NbW₃S₇Te (space group No. 156) | PBEsol+DMFT | electronic specific heat coefficient 7.37 mJ/(mol K²)
TaNb₂MoCo₈ (space group No. 156), at a pressure of 5 GPa | PBEsol+DMFT | electronic specific heat coefficient 63.97 mJ/(mol K²)
Sc₃CoIn (space group No. 194), (101̄0) slab, thickness t = 5.9 Å | PBEsol+DMFT | electronic specific heat coefficient 17.865 mJ/(mol K²)
CaAuPdGe₂ (space group No. 119) | PBEsol+DMFT | electronic specific heat coefficient 5.315 mJ/(mol K²)
V2MnSi6 (space group C222) | PBEsol+DMFT | electronic specific heat coefficient 20.439 mJ/(mol K²)
Sc₄PdCo₃ (space group No. 166) | PBEsol+DMFT | electronic specific heat coefficient 18.424 mJ/(mol K²)
Nb₄CN (space group No. 12) | PBEsol+DMFT | electronic specific heat coefficient 7.146 mJ/(mol K²)
Pd₃In (space group No. 221), uniaxial ε_[001] = +2%, ε_⊥ = 0 | PBEsol+DMFT | electronic specific heat coefficient 4.672 mJ/(mol K²)
Hf₂CrMn (space group No. 225), uniaxial strain ε = -1% along [111] | PBEsol+DMFT | electronic specific heat coefficient 42.28 mJ/(mol K²)
TiNb2TaC4 (space group P2/m), +3.6% shear strain between [100] and [010] | PBEsol+DMFT | electronic specific heat coefficient 7.336 mJ/(mol K²)
MgScNi, (001)-cut slab, film thickness ~8 Å, plane indexed on the ordered lattice, Zn replacing the outermost Mg atoms | PBEsol+DMFT | electronic specific heat coefficient 6.609 mJ/(mol K²)
Ni2AuIn (space group P4/mmm) | PBEsol+DMFT | electronic specific heat coefficient 3.424 mJ/(mol K²)
SrCaRh₃Mg (space group No. 160) | PBEsol+DMFT | electronic specific heat coefficient 8.070 mJ/(mol K²)
Ir₄Co (space group No. 87), (110) slab, thickness t = 12.6 Å | PBEsol+DMFT | electronic specific heat coefficient 23.450 mJ/(mol K²)
Ti2NbWC3 (space group Cm) | PBEsol+DMFT | electronic specific heat coefficient 6.979 mJ/(mol K²)
CaCoNiGe₂ (space group No. 119) | PBEsol+DMFT | electronic specific heat coefficient 14.705 mJ/(mol K²)
Nb₂V₂Si₄As₃P (space group No. 107) | PBEsol+DMFT | electronic specific heat coefficient 6.85 mJ/(mol K²)
Co₂PtGa₃ (space group No. 123) | PBEsol+DMFT | electronic specific heat coefficient 6.060 mJ/(mol K²)
TiNiCo₆ (space group No. 123), P4/mmm configuration, 33% heteroatomic pairs | PBEsol+DMFT | electronic specific heat coefficient 76.464 mJ/(mol K²)
CaNiC2 (space group Amm2) | PBEsol+DMFT | electronic specific heat coefficient 1.220 mJ/(mol K²)
Sc2CoAg (space group P4/mmm), at 1.5 GPa | PBEsol+DMFT | electronic specific heat coefficient 11.484 mJ/(mol K²)
K₄HfTi₃S₈ (space group No. 166) | PBEsol+DMFT | electronic specific heat coefficient 50.10 mJ/(mol K²)
MoCoP (space group No. 189) | PBEsol+DMFT | electronic specific heat coefficient 6.783 mJ/(mol K²)
FeCo₄Ga₅ (space group No. 123) | PBEsol+DMFT | electronic specific heat coefficient 37.95 mJ/(mol K²)
MgNb2Ir3 (space group P4/mmm) | PBEsol+DMFT | electronic specific heat coefficient 12.900 mJ/(mol K²)
NbTa₂Ge₂Si₄ (space group No. 42) | PBEsol+DMFT | electronic specific heat coefficient 6.066 mJ/(mol K²)
MoMnAs (space group F-43m) | PBEsol+DMFT | electronic specific heat coefficient 1.689 mJ/(mol K²)
TaMoSi₃C₅ (space group No. 160) | PBEsol+DMFT | electronic specific heat coefficient 10.85 mJ/(mol K²)
TaFe (space group No. 221) | PBEsol+DMFT | electronic specific heat coefficient 17.374 mJ/(mol K²)
Ta₂Ru₂VN₅ (space group No. 187) | PBEsol+DMFT | electronic specific heat coefficient 27.60 mJ/(mol K²)
HfTaV2C4 (space group C2/m), +3% uniaxial strain along [100] | PBEsol+DMFT | electronic specific heat coefficient 9.288 mJ/(mol K²)
SrRhGe3 (space group I4mm) | PBEsol+DMFT | electronic specific heat coefficient 4.185 mJ/(mol K²)